Computed values

- Mg2Cu5Ga4 (Fmmm): r2SCAN meta-GGA mean Bader charge (Mg) 1.57 e, mean Bader charge (Cu) -0.43 e, mean Bader charge (Ga) -0.25 e
- Pd<sub>2</sub>SbTe<sub>2</sub> (P6<sub>3</sub>/mmc): r2SCAN+rVV10 unscreened plasma energy of free electrons 4.66 eV, least unscreened plasma energy over polarisations 4.57 eV, lowest plasmon 17.25 eV, plasmonic quality −ε1/ε2 at 633 nm 0.36, sunlight absorbed by an opaque piece 31 %, daylight through a 10 nm film 20 %
- Cs<sub>3</sub>NbSe<sub>4</sub> (Pnma): r2SCAN+rVV10 highest phonon frequency 338 cm-1, highest longitudinal phonon frequency at gamma 338 cm-1, mean phonon frequency 109 cm-1, Debye temperature of the mean phonon frequency 208 K, widest phonon gap 133 cm-1, zero point energy 20.2 meV/atom
- Y2MgTe4 (C2/m), holes: r2SCAN with spin–orbit coupling (remark: The undoped crystal's own electrons and holes change the coefficient by 10 μV/K or more up to 10¹⁸ per cm³ at 900 K, and the second set's often at heavier doping and lower temperature too. Those values hang on the gap, and on giving electrons and holes the same relaxation time. r2SCAN usually makes a gap too narrow. HSE06 gives these bands a gap of 1.25 eV) Seebeck coefficient at 300 K (doping 1e+18 per cm³) 418 μV/K, Seebeck coefficient at 300 K (doping 1e+19 per cm³) 236 μV/K, Seebeck coefficient at 300 K (doping 1e+20 per cm³) 112 μV/K, Seebeck coefficient at 300 K (doping 1e+21 per cm³) 32 μV/K
- Pb6S5 (C2/m): r2SCAN+rVV10 elastic constant (C46) 21.5 GPa
- CdS<sub>0.75</sub>Se<sub>0.0625</sub>Te<sub>0.1875</sub>/CdSTe (Te fraction 0.1875) heterostructure grown on CdS<sub>0.8125</sub>Te<sub>0.1875</sub>(001): HSE06 with spin–orbit coupling electron barrier from the first layer into the second 0.0165 eV, hole barrier from the first layer into the second -0.0328 eV, theoretical first layer's gap 1.55 eV, theoretical second layer's gap 1.53 eV
- PtCu<sub>2</sub>Al (P4/mmm), neutral Al-on-Pt antisite, 32 atoms per supercell: DFT-LDA density of states within about 0.4 eV of the Fermi level 0.361 states/eV per atom
- Cd(BF4)2 (C2/c): r2SCAN meta-GGA mean Bader charge (Cd) 1.60 e, mean Bader charge (B) 2.52 e, mean Bader charge (F) -0.83 e
- Ta<sub>2</sub>Co<sub>2</sub>GaSb (I-42d): r2SCAN meta-GGA mean Bader charge (Ta) 1.27 e, mean Bader charge (Co) -1.06 e, mean Bader charge (Ga) -0.11 e, mean Bader charge (Sb) -0.31 e
- Mg<sub>2</sub>La<sub>2</sub>Sb<sub>2</sub>C (I4/mmm): DFT (PBEsol) (remark: without LO-TO splitting) top optical phonon 448 cm-1
- CoB2S4O16 (P21/c), (10-1) surface, ending in O (out of 3 O) over O, S, half a plane of O, O, S, BO, 2 O (out of 3 O) and Co, from the bulk band edges: r2SCAN+U surface electron affinity 5.7 eV
- K2Ga3 (I4/mmm): r2SCAN meta-GGA (remark: without LO-TO splitting) top optical phonon 278 cm-1
- InGaSn<sub>4</sub> (Immm): r2SCAN meta-GGA (remark: elastically unstable) elastic constant (C44) 12.3 GPa, elastic constant (C55) -1.7 GPa, elastic constant (C66) 13.8 GPa
- RbLiSr<sub>2</sub>Br<sub>6</sub> (R3): r2SCAN+rVV10 hole mass (in the ab plane) 7.3 m_e, hole mass (along c) 7.8 m_e
- GaO (Immm): r2SCAN meta-GGA rms displacement at 298 K (Ga, a) 0.073 Å, rms displacement at 298 K (Ga, b) 0.083 Å, rms displacement at 298 K (Ga, c) 0.069 Å, rms displacement at 298 K (O, a) 0.075 Å, rms displacement at 298 K (O, b) 0.074 Å, rms displacement at 298 K (O, c) 0.086 Å
- Sr<sub>3</sub>ZnPtO<sub>6</sub> (R-3c): r2SCAN meta-GGA energy above hull 0.0 meV/atom, cohesive energy 4.94 eV/atom, density 6.87 g/cm³, formation energy with spin-orbit coupling -2.253 eV/atom